Simulation summary

With PBEsol, we obtain for a neutral Au vacancy (VAu) in Ca₃Au₂AgIn₃ (P31m, no. 157) (supercell of 27 atoms) a density of states within about 0.4 eV of the Fermi level of 0.539 states/eV per atom.
Calculations on a neutral Ru vacancy (14-fold site) in Hf3TaRu4 (P4/mmm) (32-atom cell) with HISS (remark: doubtful) yield a density of states within about 0.4 eV of the Fermi level of 0.200 states/eV per atom.
With LDA, we obtain for Sc₂MnZn (Cmmm, no. 65) (120° spiral spin structure) a density of states within about 0.4 eV of the Fermi level of 1.297 states/eV per atom and a largest spin moment on one atom of 0.962 μB.
Calculations on Sn replacing Ir (SnIr) in IrAl₃ (P6₃/mmc, no. 194) (x_Sn = 5.56%) with r2SCAN yield a density of states within about 0.4 eV of the Fermi level of 0.203 states/eV per atom.
Calculations on Al₂W₂O₇ (C2/m, no. 12) (at a pressure of 2.5 GPa) with PBEsol yield a density of states within about 0.4 eV of the Fermi level of 0.192 states/eV per atom.
With optB88-vdW, we obtain for RuCu₄Al₅ (Cm, no. 8) a density of states within about 0.4 eV of the Fermi level of 0.325 states/eV per atom.
With PBEsol, we obtain for Pt₉Li₂Ag (P3̄m1, no. 164) a density of states within about 0.4 eV of the Fermi level of 0.686 states/eV per atom and an energy of mixing from Pt3Ag and Pt3Li in the Pm-3m structure of 9.760 meV/atom.
With r²SCAN+D3(BJ), we obtain for 1T-tantalum disulphide a density of states within about 0.4 eV of the Fermi level of 0.438 states/eV per atom.
With HSEsol, we obtain for a neutral W vacancy (VW) in ordered TaW₀.₅Mo₀.₅ (F4̄3m, no. 216) (supercell of 32 atoms) a density of states within about 0.4 eV of the Fermi level of 0.683 states/eV per atom.
Calculations on ordered Ga₂.₅Al₀.₅NAs₂ (Cm, no. 8) with SCAN yield a density of states within about 0.4 eV of the Fermi level of 0.027 states/eV per atom.
With r2SCAN, we obtain for Pd3Ag2Al (C2/m) a density of states within about 0.4 eV of the Fermi level of 0.251 states/eV per atom.
Calculations on Ca4Pt4ZnCd (Pmmn) (2 + 2 superlattice) with LDA yield a density of states within about 0.4 eV of the Fermi level of 0.387 states/eV per atom.
Calculations on ScAgZn4 (P63mc) with r²SCAN+SOC yield a density of states within about 0.4 eV of the Fermi level of 0.480 states/eV per atom.
Calculations on In8N5As3 (P3m1) with HSE06 yield a density of states within about 0.4 eV of the Fermi level of 0.063 states/eV per atom.
With r2SCAN, we obtain for AlMoCo10 (R-3) a density of states within about 0.4 eV of the Fermi level of 0.940 states/eV per atom, a spin polarisation near the Fermi level of -54.02 % and a largest spin moment on one atom of 1.674 μB.
With LDA, we obtain for ordered Ta₀.₅Nb₁.₅C (Pmn2₁, no. 31) a density of states within about 0.4 eV of the Fermi level of 0.433 states/eV per atom.